SrSb2O6 [P63/mcm], at 600 K by DFT (r2SCAN) -> wavenumber below which modes carry 50% of the heat in a polycrystal with 100 nm grains 85 cm-1, wavenumber below which modes carry 90% of the heat in a polycrystal with 100 nm grains 301 cm-1
Ge(SO4)2 [C2/c], at 300 kelvin by r2SCAN+rVV10 -> wavenumber below which modes carry 50% of the heat in a polycrystal with 100 nm grains 64 cm-1, wavenumber below which modes carry 90% of the heat in a polycrystal with 100 nm grains 234 cm-1
IrSbSe4 [C2/m], at 300 kelvin by r2SCAN+rVV10 -> wavenumber below which modes carry 50% of the heat in a polycrystal with 100 nm grains 70 cm-1, wavenumber below which modes carry 90% of the heat in a polycrystal with 100 nm grains 127 cm-1
KNaMnO2 [Cccm], at 300 kelvin by r2SCAN+U -> wavenumber below which modes carry 50% of the heat in a polycrystal with 100 nm grains 84 cm-1, wavenumber below which modes carry 90% of the heat in a polycrystal with 100 nm grains 282 cm-1
BaGeTeO6 [P-6c2], at 600 K by DFT (r2SCAN) -> wavenumber below which modes carry 50% of the heat in a polycrystal with 100 nm grains 81 cm-1, wavenumber below which modes carry 90% of the heat in a polycrystal with 100 nm grains 300 cm-1
CuMgCoF6 [C2/c], at 300 kelvin by r2SCAN+U -> wavenumber below which modes carry 50% of the heat in a polycrystal with 100 nm grains 83 cm-1, wavenumber below which modes carry 90% of the heat in a polycrystal with 100 nm grains 234 cm-1
TlTbP2Se6 [P2_1], at 300 kelvin by r2SCAN+rVV10 -> wavenumber below which modes carry 50% of the heat in a polycrystal with 100 nm grains 24 cm-1, wavenumber below which modes carry 90% of the heat in a polycrystal with 100 nm grains 67 cm-1
Ba3Cu3Sc4O12 [I4/mcm], at 600 K by DFT (r2SCAN) -> wavenumber below which modes carry 50% of the heat in a polycrystal with 100 nm grains 55 cm-1, wavenumber below which modes carry 90% of the heat in a polycrystal with 100 nm grains 350 cm-1
PrSF [P4/nmm], at 300 K by DFT (r2SCAN) -> wavenumber below which modes carry 50% of the heat in a polycrystal with 100 nm grains 83 cm-1, wavenumber below which modes carry 90% of the heat in a polycrystal with 100 nm grains 214 cm-1
hexagonal FeGe [P6/mmm], at 600 K by DFT (r2SCAN) -> wavenumber below which modes carry 50% of the heat in a polycrystal with 100 nm grains 118 cm-1, wavenumber below which modes carry 90% of the heat in a polycrystal with 100 nm grains 233 cm-1
ZnNi2O4 [I4_1/a], at 600 kelvin by r2SCAN+U -> wavenumber below which modes carry 50% of the heat in a polycrystal with 100 nm grains 96 cm-1, wavenumber below which modes carry 90% of the heat in a polycrystal with 100 nm grains 267 cm-1
Ca2AlCrO5 [Ima2], at 300 kelvin by r2SCAN+U -> wavenumber below which modes carry 50% of the heat in a polycrystal with 100 nm grains 103 cm-1, wavenumber below which modes carry 90% of the heat in a polycrystal with 100 nm grains 409 cm-1
Ba2MgBiAs [Cmc21], at 600 K by r2SCAN+rVV10 -> wavenumber below which modes carry 50% of the heat in a polycrystal with 100 nm grains 39 cm-1, wavenumber below which modes carry 90% of the heat in a polycrystal with 100 nm grains 90 cm-1
MgAgAs-type HoAuSn, at 300 kelvin by DFT (r2SCAN) -> wavenumber below which modes carry 50% of the heat in a polycrystal with 100 nm grains 62 cm-1, wavenumber below which modes carry 90% of the heat in a polycrystal with 100 nm grains 125 cm-1
MgNiMn3O8 [R-3m], at 600 kelvin by r2SCAN+U -> wavenumber below which modes carry 50% of the heat in a polycrystal with 100 nm grains 112 cm-1, wavenumber below which modes carry 90% of the heat in a polycrystal with 100 nm grains 375 cm-1
Mn4Nb2O9 [P-3c1], at 300 kelvin by r2SCAN+U -> wavenumber below which modes carry 50% of the heat in a polycrystal with 100 nm grains 73 cm-1, wavenumber below which modes carry 90% of the heat in a polycrystal with 100 nm grains 184 cm-1
Fe3VSe4 [P-4], at 600 K by DFT (r2SCAN) -> wavenumber below which modes carry 50% of the heat in a polycrystal with 100 nm grains 40 cm-1, wavenumber below which modes carry 90% of the heat in a polycrystal with 100 nm grains 104 cm-1
Y2S3 [Pnma], at 600 kelvin by DFT (r2SCAN) -> wavenumber below which modes carry 50% of the heat in a polycrystal with 100 nm grains 77 cm-1, wavenumber below which modes carry 90% of the heat in a polycrystal with 100 nm grains 166 cm-1
perovskite KCoF3 [Pm-3m], at 300 kelvin by r2SCAN+U -> wavenumber below which modes carry 50% of the heat in a polycrystal with 100 nm grains 116 cm-1, wavenumber below which modes carry 90% of the heat in a polycrystal with 100 nm grains 333 cm-1
Ra2ScO3F [I4mm], at 600 kelvin by DFT (r2SCAN) -> wavenumber below which modes carry 50% of the heat in a polycrystal with 100 nm grains 54 cm-1, wavenumber below which modes carry 90% of the heat in a polycrystal with 100 nm grains 334 cm-1
CuAu-ordered CuAlS2, at 600 kelvin by DFT (r2SCAN) -> wavenumber below which modes carry 50% of the heat in a polycrystal with 100 nm grains 69 cm-1, wavenumber below which modes carry 90% of the heat in a polycrystal with 100 nm grains 182 cm-1
Mn3SnO8 [P6_3mc], at 300 kelvin by r2SCAN+U -> wavenumber below which modes carry 50% of the heat in a polycrystal with 100 nm grains 104 cm-1, wavenumber below which modes carry 90% of the heat in a polycrystal with 100 nm grains 274 cm-1
AgGa2AsSe2 [I-4m2], at 300 kelvin by r2SCAN+rVV10 -> wavenumber below which modes carry 50% of the heat in a polycrystal with 100 nm grains 66 cm-1, wavenumber below which modes carry 90% of the heat in a polycrystal with 100 nm grains 172 cm-1
Ba2Fe2OSe2F2 [I4/mmm], at 300 kelvin by DFT (r2SCAN) -> wavenumber below which modes carry 50% of the heat in a polycrystal with 100 nm grains 74 cm-1, wavenumber below which modes carry 90% of the heat in a polycrystal with 100 nm grains 213 cm-1
MoOF3 [Cm], at 300 kelvin by r2SCAN+U+rVV10 -> wavenumber below which modes carry 50% of the heat in a polycrystal with 100 nm grains 89 cm-1, wavenumber below which modes carry 90% of the heat in a polycrystal with 100 nm grains 241 cm-1
Zn2SnSiP4 [I-4], at 300 kelvin by DFT (r2SCAN) -> wavenumber below which modes carry 50% of the heat in a polycrystal with 100 nm grains 69 cm-1, wavenumber below which modes carry 90% of the heat in a polycrystal with 100 nm grains 130 cm-1
half-Heusler YPdSb [F-43m], at 600 kelvin by DFT (r2SCAN) -> wavenumber below which modes carry 50% of the heat in a polycrystal with 100 nm grains 76 cm-1, wavenumber below which modes carry 90% of the heat in a polycrystal with 100 nm grains 127 cm-1
CaV2O(PO4)2 [Pnma], at 600 kelvin by r2SCAN+U -> wavenumber below which modes carry 50% of the heat in a polycrystal with 100 nm grains 105 cm-1, wavenumber below which modes carry 90% of the heat in a polycrystal with 100 nm grains 387 cm-1
CrAsSe [P2_13], at 600 kelvin by DFT (r2SCAN) -> wavenumber below which modes carry 50% of the heat in a polycrystal with 100 nm grains 78 cm-1, wavenumber below which modes carry 90% of the heat in a polycrystal with 100 nm grains 142 cm-1
Mn2PS6 [P-31m], at 300 kelvin by r2SCAN+rVV10 -> wavenumber below which modes carry 50% of the heat in a polycrystal with 100 nm grains 128 cm-1, wavenumber below which modes carry 90% of the heat in a polycrystal with 100 nm grains 230 cm-1
MgFeGe2O6 [C2/c], at 600 K by r2SCAN+U -> wavenumber below which modes carry 50% of the heat in a polycrystal with 100 nm grains 84 cm-1, wavenumber below which modes carry 90% of the heat in a polycrystal with 100 nm grains 239 cm-1
CoPtF6 [R-3], at 300 kelvin by r2SCAN+U -> wavenumber below which modes carry 50% of the heat in a polycrystal with 100 nm grains 67 cm-1, wavenumber below which modes carry 90% of the heat in a polycrystal with 100 nm grains 183 cm-1